{"formula": "PtCo3GeSi3", "sg": "Pm", "xc": "GGA-PBE", "cell volume (8 atoms) [Å³]": 104.5}